Computed values

Within r²SCAN+U, Co(PO4)(OH) [P-1] is found to have a hole mass (at 19° from the normal to the ac plane) of 3.1 m_e, a hole mass (at 28° from [1−11]) of 4.1 m_e and a hole mass (at 17° from [10−1]) of 23 m_e. C12H14AgF6N6Sb [C2/c] was studied in r²SCAN+rVV10, where its hole mass (along a) equals 3.8 m_e and its hole mass (along b) equals 15 m_e.